Task: estimate the r2SCAN result for RbNaTiO3 (C2/c).
Answer: electron Fröhlich parameter αe 5.16, conduction-band polaron binding energy 304 meV, dimensionless Fröhlich hole–phonon coupling constant 6.66 and average longitudinal optical (LO) phonon energy 56 meV

Q: What does r2SCAN give for CaZn2P2 (#164)?
A: The electron Fröhlich parameter αe is 0.595, the conduction-band polaron binding energy is 24 meV, the electron polaron effective mass is 0.39 m_e, the dimensionless Fröhlich hole–phonon coupling constant is 0.512, the hole polaron binding energy is 21 meV and the polaronic hole mass is 0.39 m_e.